Compound & Symmetry & Functional & Absorption cross section per particle volume (C$_{abs}$/V) for a small sphere immersed in water, 400 to 700 nm [μm²/μm³] & Absorption cross section per particle volume (C$_{abs}$/V) for a small sphere immersed in water, 700 to 1350 nm [μm²/μm³] \\
\hline
hexagonal Zn$_{4}$Mg$_{3}$ & No. 176 & r2SCAN & 5.3 & 1.5 \\